compound	symmetry	system	method	remark	E(+1/-1) - E_VBM [eV]	E_CBM - E(+1/-1) [eV]
InAsS3	Pnma, no. 62	antisite S on the As sublattice	HSE06 hybrid DFT	further charges may be stable	0.78	0.88